First-principles data

Task: estimate the DFT (r2SCAN) result for the 193Ir Mössbauer spectrum of IrRu<sub>5</sub>Zr<sub>6</sub> (space group Immm, #71).
Answer: isomer shift at Ir nuclei with respect to a metallic Ir absorber 1.48 mm/s

Task: estimate the r2SCAN+rVV10 result for TlHgScCl6 (space group P-31c).
Answer: E_above_hull 42 meV/atom, cohesive energy 3.33 eV per atom, density ρ 4.19 g cm⁻³ and heat of formation with spin-orbit effects included -1.618 eV per atom

Q: What does optB88-vdW give for NbV2Si6 (space group C222) (on the lattice of NbV2Ge6)?
A: The D(E) averaged from about 0.2 eV below to about 0.2 eV above E<sub>F</sub> is 0.533 states/eV per atom.

Q: What does r2SCAN+U+rVV10 give for Tl2VBr2Cl4 (space group C2/m)?
A: The heat capacity per unit mass at constant volume and 298 K is 0.281 J/(g K).

Q: What does rVV10 give for a 2D sheet of MoCu<sub>2</sub>Br<sub>6</sub> (space group R-3, #148) (2 layers thick)?
A: The energy of cleavage is 0.35 J m⁻².

Q: What does PET-OMat-S (machine-learned potential) give for InY2Pd3 (space group P4/mmm)?
A: The stiffness matrix element C44 is 33.14 GPa, the Poisson's ratio (Hill) is 0.342, the longitudinal acoustic velocity (polycrystalline average) is 4.021 km/s, the speed of sound (shear waves, polycrystal) is 1.969 km/s and the Debye temperature derived from elastic moduli is 240.7 K.

Q: What does DFT (r2SCAN) give for Co<sub>2</sub>TaTi (space group Fm-3m, #225)?
A: The Im ε<sub>inter</sub> at ħω = 0.5 eV is 42, the Im ε<sub>inter</sub> at ħω = 0.75 eV is 29, the Im ε<sub>inter</sub> at ħω = 1 eV is 20, the Im ε<sub>inter</sub> at ħω = 1.25 eV is 15, the Im ε<sub>inter</sub> at ħω = 1.5 eV is 15 and the Im ε<sub>inter</sub> at ħω = 2 eV is 18.

Task: estimate the DFT (r2SCAN) result for Sr<sub>4</sub>N<sub>2</sub>S (space group Cmcm, #63).
Answer: high-frequency relative permittivity 5.92, ionic dielectric constant 20.0, optical refractive index 2.43, Δn 0.115, sub-bandgap reflectance 0.174 and clamped-ion polarisability 24.1 Å³ per formula unit